trigonal lanthanum yttrium oxide (LaYO₃) (space group P3m1, no. 156) was studied in PET-OMat-S (machine-learned potential), where its cell volume equals 76.06 Å³ and its number of formula units Z equals 1.

Ni (space group Fm-3m) was studied in PBE, where its cell volume equals 44.13 Å³ and its number of atoms in the cell equals 4.

Within r²SCAN, ZrNiAl-type ScRuSi is found to have a cell volume (Z = 3) of 138.2 Å³.

tetragonal Li₂CaNbF₈ (space group I-4, no. 82) was studied in r²SCAN, where its cell volume (24 atoms) equals 268.6 Å³.

orthorhombic LiGe₂P₃ (space group Imm2, no. 44) was studied in r²SCAN, where its cell volume (Z = 2) equals 244.6 Å³.

cubic CaLaAgGa (space group F-43m, no. 216) was studied in HSE06, where its cell volume (16 atoms) equals 425.1 Å³.

AgInGeSe4 (space group I-4) was studied in r²SCAN, where its cell volume (Z = 2) equals 373.5 Å³.

Heusler MnCo2Si (space group Fm-3m) was studied in PBE, where its cell volume (Z = 4) equals 178.1 Å³ and its volume per atom equals 11.13 Å³.

orthorhombic Zr₂PtPd (space group Cmmm, no. 65) was studied in PBEsol, where its cell volume (Z = 2) equals 143.7 Å³ and its volume per atom equals 17.96 Å³.

Within PBEsol, Sn3Ge5 (space group Cm) is found to have a cell volume of 433.5 Å³ and a number of atoms in the cell of 16.

tetragonal Ru₂CoAl₃ (space group P4/mmm, no. 123) was studied in PBEsol, where its cell volume (6 atoms) equals 75.62 Å³ and its volume per atom equals 12.60 Å³.

triclinic C₁₆H₂₂O₈ (space group P-1, no. 2) was studied in rVV10, where its cell volume (Z = 1) equals 414.9 Å³.